DFT results

At the PBE+D3(BJ) level, RbLaCl4 (R-3m) shows a volume of the unit cell (hexagonal axes, Z = 3) of 559.8 Å³.
According to r2SCAN meta-GGA, orthorhombic BaZn3O4 (Pmc21, orthorhombic) has a unit-cell volume (16 atoms) of 228.0 Å³.
According to DFT (PBEsol), GaMg2Ge (R3m) has a unit cell volume (hexagonal axes, 12 atoms) of 251.8 Å³.
According to rev-vdW-DF2, orthorhombic RbCu2VS4 (Ama2, orthorhombic) has a conventional cell volume of 715.2 Å³ and a number of atoms in the cell of 32.
At the r2SCAN+D3(BJ) level, orthorhombic AuC2N3 (Cmcm, orthorhombic) shows a volume of the unit cell of 329.1 Å³ and a number of formula units Z of 4.
At the DFT (PBEsol) level, rhombohedral Cu3HgCo4S8 (R-3m, rhombohedral) shows a unit cell volume (hexagonal axes) of 769.4 Å³, a number of formula units Z of 3 and a volume per atom of 16.03 Å³.
According to MS-PBEl, ZnSe (Fm-3m) has a volume of the conventional unit cell (Z = 4) of 152.5 Å³.
According to r2SCAN meta-GGA, tetragonal Ca3Sb (I-4, tetragonal) has a volume of the unit cell of 1097 Å³ and a number of atoms in the cell of 32.
At the MACE-MPA-0 (machine-learned potential) level, Pb2STe (R-3m) shows a unit-cell volume (hexagonal axes, 12 atoms) of 375.3 Å³.
At the r2SCAN+U level, monoclinic BaCoNpO5 (C2/c, monoclinic) shows a unit cell volume (32 atoms) of 517.8 Å³.
At the r2SCAN meta-GGA level, CuAu-ordered CuInS2 shows a unit cell volume of 84.87 Å³ and a number of formula units Z of 1.
According to r2SCAN meta-GGA, rhombohedral SrAuH3 (R3m, rhombohedral) has a unit cell volume (hexagonal axes, 15 atoms) of 215.6 Å³ and a volume per atom of 14.37 Å³.